crystal & case & functional & surface ionization energy [eV] \\
\hline
1T-TiS$_{2}$ & (0001) face, top layer S, then Ti, from the bulk band edges & HSE06 hybrid DFT & 6.29 \\